Simulation summary

CuTmPbSe3 (space group #62); r²SCAN shifted to the HSE06 gap (remark: 4f levels left out); calculated absorption threshold measured from the band-gap energy: 0.24 eV; direct absorption edge (α = 10 μm⁻¹): 2.70 eV; direct-transition absorption coefficient α(589 nm): 0.00 per μm; photovoltaic efficiency limit of a 0.5 μm film from direct optical transitions: 15.8 %
CrAgGeSe3 (space group #63); r²SCAN; E above hull: 75 meV/atom; energy of cohesion: 3.38 eV per atom; mass per unit volume: 5.91 g/cm3
Ga7P4Sb3 (space group #160); r²SCAN; average volume per atom: 24 A^3/atom
PtLaGe (space group #187); r²SCAN; optical dielectric constant (real part, 633 nm): -4.6; absorptive part ε2 of the complex permittivity for 633 nm light: 11
SrCoGe3 (space group Cmmm); r²SCAN; EFG Vzz (Sr): 1.88 ×10²¹ V/m²; Sr quadrupolar asymmetry parameter ηQ: 0.59; magnitude of CQ(Sr): 13.9 MHz; frequency of the uppermost Sr NQR line: 2.24 MHz; EFG Vzz (Co): 3.82 ×10²¹ V/m²; Co quadrupolar asymmetry parameter ηQ: 0.85
In4AuPdEu2 (space group #38); r²SCAN; Drude plasma frequency: 3.61 eV; RMS Fermi velocity: 4.52 ×10⁵ m/s; ρ0 × λ: 19.4 ×10⁻¹⁶ Ω m²; plasma frequency along the direction where it is lowest: 3.39 eV; Drude plasma energy (maximum over directions): 3.90 eV; ρλ product along the best axis: 16.5 ×10⁻¹⁶ Ω m²
YRhPtAu (space group Pmmm); r²SCAN; Fermi-level DOS including spin-orbit effects: 0.63 per eV per atom
La2O2Se (lanthanum oxyselenide) (space group #164); r²SCAN; mh* (ab plane): 0.88 mₑ; mh* along c: 3.5 mₑ
Fe3Te2Se (space group #35); r²SCAN+rVV10 shifted to the HSE06 gap; calculated absorption threshold measured from the band-gap energy: 0.27 eV; direct absorption edge (α = 10 μm⁻¹): 1.97 eV; direct-transition absorption coefficient α(589 nm): 19 per μm; photovoltaic efficiency limit of a 0.5 μm film from direct optical transitions: 27.0 %
PdCoSc2 (space group #225); r²SCAN with spin–orbit coupling; Co orbital magnetic moment (spin quantization axis along c): 0.049 Bohr magnetons; Pd orbital magnetic moment (spin quantization axis along c): 0.011 Bohr magnetons; local orbital moment on Co for spin quantisation along the a axis: 0.052 Bohr magnetons; local orbital moment on Pd for spin quantisation along the a axis: 0.001 Bohr magnetons
Pt5InSn (space group P4/mmm); r²SCAN; Drude plasma frequency: 4.60 eV; RMS Fermi velocity: 6.06 ×10⁵ m/s; ρ0 × λ: 15.8 ×10⁻¹⁶ Ω m²; plasma frequency along the direction where it is lowest: 4.36 eV; Drude plasma energy (maximum over directions): 4.72 eV; ρλ product along the best axis: 14.7 ×10⁻¹⁶ Ω m²
Sr2NF (strontium nitride fluoride) (space group #166); r²SCAN; ∂Eg/∂p: 71.9 meV/GPa; calculated volume deformation potential of the band gap aV: -4.30 eV; calculated derivative of the smallest direct gap with respect to ln V: -4.47 eV; K: 59.8 GPa
Mg2GeS4 (space group #62), V_S defect, 8d (0.17, 0.52, 0.25), at the defect's most favourable chemical potentials; r²SCAN with HSE06 band edges (remark: further charges may be stable); formation energy for EF in the middle of the band gap: 1.49 eV
VTiMnSe2S2(001) surface (space group #8), terminated by Se over TiS, from the bulk band edges; r²SCAN; surface ionization potential (IP): 5.0 eV
ordered Ge0.1875Si0.8125 (space group #1), holes; HSE06 with spin–orbit coupling; peak thermoelectric power factor per relaxation time at room temperature: 14 ×10¹⁰ W/(m K² s); peak thermoelectric power factor per relaxation time at 600 K: 36 ×10¹⁰ W/(m K² s); peak thermoelectric power factor per relaxation time at 900 K: 59 ×10¹⁰ W/(m K² s)
PtSO4 (platinum(II) sulfate) (space group #84); HSE; calculated direct gap Eg^dir: 4.39 eV; calculated E_gap with SO coupling: 3.98 eV; calculated min. direct gap (incl. SOC): 4.20 eV